DFT results

## chalcopyrite CuGaSe2 in I-42d, temperature: 300
self-consistent phonons (a learned potential corrected by r²SCAN, on DFT's structure as the potential relaxed it when warm) results
SCPH phonon free energy at 300 K using a machine-learned potential corrected to r2SCAN: -30.6 meV atom⁻¹
vibrational entropy at 300 K from SCPH with an r2SCAN-corrected machine-learning potential: 144.8 J/(mol K)
SCPH stabilisation temperature with a machine-learned force field corrected to the r2SCAN level: 0.0 K
degree of anharmonicity σ at 300 K from SCPH with a machine-learned potential corrected to r2SCAN, neglecting zero-point vibrations: 0.25

## tetragonal BeZn2P2 in I-42d, temperature: 300
self-consistent phonons (a learned potential corrected by r²SCAN, on DFT's structure as the potential relaxed it when warm) results
SCPH phonon free energy at 300 K using a machine-learned potential corrected to r2SCAN: 0.6 meV atom⁻¹
vibrational entropy at 300 K from SCPH with an r2SCAN-corrected machine-learning potential: 138.5 J/(mol K)
SCPH stabilisation temperature with a machine-learned force field corrected to the r2SCAN level: 0.0 K

## cubic Cs3Sb, temperature: 300
self-consistent phonons (a learned potential corrected by r²SCAN+rVV10, on DFT's structure as the potential relaxed it when warm) results
SCPH phonon free energy at 300 K using a machine-learned potential corrected to r2SCAN: -115.7 meV atom⁻¹
vibrational entropy at 300 K from SCPH with an r2SCAN-corrected machine-learning potential: 245.2 J/(mol K)